Computed values

Compound & Space group & System & Functional & Remark & Result \\
\hline
ScAlCO & P6$_3$mc & - & r2SCAN + SOC & - & undoped conductivity over relaxation time (a, 900 K) 0.0022 ×10¹⁸ per Ω m s; undoped conductivity over relaxation time (c, 900 K) 0.00028 ×10¹⁸ per Ω m s \\
GaAlPSb & P$\bar{4}$m2 & - & B3LYP & - & theoretical smallest direct gap 1.495 eV \\
Sc$_2$Co$_2$Ge$_2$C & C2/m & - & DFT-r2SCAN & - & plasma frequency 2.92 eV; rms Fermi velocity 2.91 ×10⁵ m/s; resistivity times mean free path 17.8 ×10⁻¹⁶ Ω m²; lowest plasma frequency 1.97 eV; highest plasma frequency 3.42 eV; resistivity times mean free path along best axis 13.5 ×10⁻¹⁶ Ω m² \\
KLiCe$_2$Se$_4$ & Cmcm & - & r2SCAN+rVV10 & - & net magnetic moment 0.00 μB/atom \\
non-crystalline Ta$_{25.1}$Al$_{4.8}$O$_{70.1}$ & - & - & r2SCAN+rVV10 & a learned potential made the glass; this method failed its lab check; its conductivities tend to be low & Allen-Feldman thermal conductivity (100 K) 0.346 W/(m K); Allen-Feldman thermal conductivity (150 K) 0.463 W/(m K); Allen-Feldman thermal conductivity (200 K) 0.547 W/(m K); Allen-Feldman thermal conductivity (250 K) 0.609 W/(m K); Allen-Feldman thermal conductivity (400 K) 0.720 W/(m K); Allen-Feldman thermal conductivity (500 K) 0.758 W/(m K) \\
BaTeSe$_3$ & P2$_1$/m & - & r2SCAN+rVV10 & - & density 5.29 g/cm³ \\
MoReS3Cl & P-1 & (001) surface & r2SCAN+rVV10 & - & surface energy 0.16 J/m2 \\
CaWO4 & I41/a & (101) surface, ending in O over O, W and O & DFT-r2SCAN & - & surface energy 0.87 J/m2 \\